DFT results

DFT (r2SCAN) run on Y6Zn2In [#71] finished: avg. Bader vol. (Y) = 23.1 Å^3, avg. Bader vol. (Zn) = 31.3 Å^3, avg. Bader vol. (In) = 47.6 Å^3
DFT (r2SCAN) run on TaFe2Pd [#123] finished: avg. Bader vol. (Ta) = 13.6 Å^3, avg. Bader vol. (Fe) = 12.2 Å^3, avg. Bader vol. (Pd) = 16.7 Å^3
DFT (r2SCAN) run on ScAgGa [C2/m] finished: avg. Bader vol. (Sc) = 12.2 Å^3, avg. Bader vol. (Ag) = 23.2 Å^3, avg. Bader vol. (Ga) = 20.4 Å^3
DFT (r2SCAN) run on Ba6Ga2Bi [#71] finished: avg. Bader vol. (Ba) = 39.2 Å^3, avg. Bader vol. (Ga) = 43.8 Å^3, avg. Bader vol. (Bi) = 69.2 Å^3
DFT (r2SCAN) run on ScCu6Si2 [#123] finished: avg. Bader vol. (Sc) = 11.3 Å^3, avg. Bader vol. (Cu) = 12.4 Å^3, avg. Bader vol. (Si) = 16.4 Å^3
DFT (r2SCAN) run on LuNi2Ge2 [I4/mmm] finished: avg. Bader vol. (Lu) = 14.7 Å^3, avg. Bader vol. (Ni) = 13.6 Å^3, avg. Bader vol. (Ge) = 17.6 Å^3
r²SCAN+rVV10 run on KYbGeSe4 [#4] finished: avg. Bader vol. (K) = 22.0 Å^3, avg. Bader vol. (Yb) = 15.8 Å^3, avg. Bader vol. (Ge) = 14.6 Å^3, avg. Bader vol. (Se) = 35.5 Å^3
r²SCAN+rVV10 run on C15H13NO [#9] finished: avg. Bader vol. (C) = 10.2 Å^3, avg. Bader vol. (H) = 6.2 Å^3, avg. Bader vol. (O) = 16.7 Å^3, avg. Bader vol. (N) = 13.6 Å^3
DFT (r2SCAN) run on CaLaPtAu [#38] finished: avg. Bader vol. (Ca) = 14.2 Å^3, avg. Bader vol. (La) = 22.6 Å^3, avg. Bader vol. (Pt) = 31.8 Å^3, avg. Bader vol. (Au) = 32.4 Å^3
r²SCAN+rVV10 run on C5H5N9 [P-1] finished: avg. Bader vol. (C) = 8.3 Å^3, avg. Bader vol. (H) = 4.8 Å^3, avg. Bader vol. (N) = 13.3 Å^3
DFT (r2SCAN) run on Sr2AgAu7 [#115] finished: avg. Bader vol. (Sr) = 18.8 Å^3, avg. Bader vol. (Ag) = 19.4 Å^3, avg. Bader vol. (Au) = 24.1 Å^3
r²SCAN+rVV10 run on KNbBr6 [#216] finished: avg. Bader vol. (K) = 23.3 Å^3, avg. Bader vol. (Nb) = 12.0 Å^3, avg. Bader vol. (Br) = 37.3 Å^3
DFT (r2SCAN) run on Hf3P [#86] finished: avg. Bader vol. (Hf) = 17.9 Å^3, avg. Bader vol. (P) = 21.7 Å^3
r²SCAN+U+rVV10 run on CsFeI3 [#15] finished: avg. Bader vol. (Cs) = 40.3 Å^3, avg. Bader vol. (Fe) = 13.0 Å^3, avg. Bader vol. (I) = 46.6 Å^3
r²SCAN+rVV10 run on NbPOCl8 [#62] finished: avg. Bader vol. (Nb) = 10.6 Å^3, avg. Bader vol. (P) = 4.9 Å^3, avg. Bader vol. (O) = 16.0 Å^3, avg. Bader vol. (Cl) = 31.1 Å^3
DFT (r2SCAN) run on Pd7PtAg4 [#2] finished: avg. Bader vol. (Pd) = 15.6 Å^3, avg. Bader vol. (Pt) = 17.6 Å^3, avg. Bader vol. (Ag) = 15.2 Å^3
r²SCAN+rVV10 run on Pb2CdSnCl8 [P2/m] finished: avg. Bader vol. (Pb) = 24.1 Å^3, avg. Bader vol. (Cd) = 16.1 Å^3, avg. Bader vol. (Sn) = 22.8 Å^3, avg. Bader vol. (Cl) = 32.5 Å^3
r²SCAN+rVV10 run on CH8N10 [#2] finished: avg. Bader vol. (C) = 4.3 Å^3, avg. Bader vol. (H) = 3.1 Å^3, avg. Bader vol. (N) = 13.8 Å^3
DFT (r2SCAN) run on AgAl4 [I4/mmm] finished: avg. Bader vol. (Ag) = 19.9 Å^3, avg. Bader vol. (Al) = 15.2 Å^3
DFT (r2SCAN) run on Nb3C2S [#194] finished: avg. Bader vol. (Nb) = 11.7 Å^3, avg. Bader vol. (C) = 11.6 Å^3, avg. Bader vol. (S) = 17.9 Å^3
r²SCAN+U run on TlBa2LaCu2O7 [Pmm2] finished: avg. Bader vol. (Tl) = 19.9 Å^3, avg. Bader vol. (Ba) = 22.3 Å^3, avg. Bader vol. (La) = 17.0 Å^3, avg. Bader vol. (Cu) = 10.3 Å^3, avg. Bader vol. (O) = 13.3 Å^3
DFT (r2SCAN) run on Sr3YIr8 [#160] finished: avg. Bader vol. (Sr) = 15.6 Å^3, avg. Bader vol. (Y) = 14.3 Å^3, avg. Bader vol. (Ir) = 20.4 Å^3
DFT (r2SCAN) run on Y4Cu2AuSb8 [#121] finished: avg. Bader vol. (Y) = 16.4 Å^3, avg. Bader vol. (Cu) = 15.6 Å^3, avg. Bader vol. (Au) = 22.7 Å^3, avg. Bader vol. (Sb) = 31.0 Å^3
DFT (r2SCAN) run on TaPtZn [P-62m] finished: avg. Bader vol. (Ta) = 14.0 Å^3, avg. Bader vol. (Pt) = 19.8 Å^3, avg. Bader vol. (Zn) = 12.4 Å^3